First-principles data

[r2SCAN+rVV10] F6 N1 O2 Rh1 (P2/m, monoclinic): energy above hull = 0.0 meV/atom, cohesive energy = 3.38 eV/atom, density = 3.58 g/cm³
[r²SCAN] P2 S6 Ti1 (P4_2/m, tetragonal): distance to the next valence band = 0.00 eV
[r²SCAN] Mo1 W3 (Fm-3m, cubic): shear modulus = 149 GPa, Young's modulus = 386 GPa
[r²SCAN] Fe8 Mn3 Si5 (Pm-3m, cubic), neutral vacancy on the Mn sublattice (V_Mn), Mn-rich (remark: ends as Fe on Mn's site beside a vacancy of Fe): unrelaxed formation energy = 2.17 eV, change of net moment = 7.3 μB